Simulation summary

When 3C-SiC (F-43m) is calculated with Vashishta (force field), the cell volume (Z = 4) is 82.78 Å³.
When double perovskite CaBa2TeO6 is calculated with DFT (PBEsol), the unit cell volume is 592.0 Å³ and the number of atoms in the cell is 40.
When rock-salt ZrC (Fm-3m) is calculated with TPSS, the volume of the unit cell is 104.4 Å³ and the number of atoms in the cell is 8.
When BiSbTe3 (R3m) is calculated with r²SCAN+rVV10, the conventional cell volume (hexagonal axes, 15 atoms) is 509.3 Å³ and the volume per atom is 33.95 Å³.
When ZnLa3 (P4/mmm) is calculated with PET-OMat-S (machine-learned potential), the volume of the unit cell (Z = 1) is 126.6 Å³.
When GaCuAu2Sc4 (R-3m) is calculated with DFT (PBEsol), the conventional cell volume (hexagonal axes) is 438.1 Å³ and the number of atoms in the cell is 24.
When SnBaPCl (R3m) is calculated with rev-vdW-DF2, the volume of the conventional unit cell (hexagonal axes) is 378.0 Å³ and the number of formula units Z is 3.
When Zn2Ga2Sn (P-3m1) is calculated with DFT (PBEsol), the unit cell volume (5 atoms) is 98.18 Å³ and the volume per atom is 19.64 Å³.
We ran r²SCAN+rVV10 on CuTa (Cmcm) and found that its cell volume V (Z = 4) is 117.1 Å³.
We ran r2SCAN meta-GGA on WC-type ZrSe and found that its unit cell volume (Z = 1) is 40.24 Å³ and its volume per atom is 20.12 Å³.
We ran DFT-LDA on Al2CTe (I-42d) and found that its unit cell volume (Z = 4) is 288.7 Å³.
When InNi4Ge3 (Im-3m) is calculated with r2SCAN meta-GGA, the cell volume is 212.5 Å³ and the number of atoms in the cell is 16.
We ran BEEF-vdW on SnHg2GeAsP3 (P1) and found that its unit cell volume is 208.3 Å³ and its number of formula units Z is 1.
We ran r2SCAN meta-GGA on W2Ti5B10C2 (R-3m) and found that its cell volume V (hexagonal axes) is 505.6 Å³ and its number of atoms in the cell is 57.
We ran DFT (PBE) on NiRu (P3m1) and found that its volume of the unit cell (Z = 3) is 75.22 Å³ and its volume per atom is 12.54 Å³.
We ran r2SCAN meta-GGA on Si (P2/m) and found that its cell volume (74 atoms) is 1582 Å³.